Computed values

According to r²SCAN+rVV10, SnGeO3 (space group R-3) has a phonon MFP at 50% of cumulative κ_L at room temperature from the Boltzmann transport equation with r2SCAN of 199.9 nm, an average LTC at room temperature excluding isotope scattering, from r2SCAN Boltzmann transport calculations of 21.30 W m-1 K-1 and a four-phonon scattering fraction for heat-carrying modes at room temperature from the Boltzmann transport equation with r2SCAN of 3.0 %.
At the r²SCAN level, V2Si2O7 (space group P-1) shows a phonon MFP at 50% of cumulative κ_L at room temperature from the Boltzmann transport equation with r2SCAN of 22.8 nm and a four-phonon scattering fraction for heat-carrying modes at room temperature from the Boltzmann transport equation with r2SCAN of 16.1 %.